DFT results

compound & symmetry & theory & remark & result \\
\hline
Sr2CaPuO6 & P21/c & r2SCAN+U & - & magnetic moment 2.0 μB/formula unit \\
tavorite FFeO$_{4}$S & C2/c & PBE0 & not the ground state & total spin moment 5.00 μB per formula unit \\